First-principles data

L12 CuPt₃
functional: revPBE
unit cell volume (Z = 1): 60.05 Å³

copper chromium disulfide [No. 194]
functional: MACE-MPA-0 (machine-learned potential)
conventional cell volume (8 atoms): 149.1 Å³
volume per atom: 18.63 Å³

NaAlSnS₄ [No. 82]
functional: HISS
unit cell volume: 360.7 Å³
number of atoms in the cell: 14

Mg₈Pd₂Pt [No. 71]
functional: r²SCAN
cell volume V (22 atoms): 401.5 Å³
volume per atom: 18.25 Å³

Ir₂AgAuSn₈ [No. 139]
functional: HSE06
volume of the conventional unit cell (Z = 2): 555.2 Å³
volume per atom: 23.13 Å³

IrO2 [Pa-3]
functional: r²SCAN
unit cell volume: 116.5 Å³
number of atoms in the cell: 12

Ca₃As₂P [No. 189]
functional: r2SCAN+rVV10
volume of the unit cell: 303.0 Å³
number of atoms in the cell: 12

FeCoPtNi [No. 10]
functional: PET-OMat-S (machine-learned potential)
unit-cell volume: 49.88 Å³
number of formula units Z: 1